Calculated properties

Formula & Space group & Functional & Unit cell volume [Å³] & Number of atoms in the cell \\
\hline
monoclinic PbSnGe$_4$S$_2$Te$_4$ & Cm & DFT (PBEsol) & 619.4 & 24 \\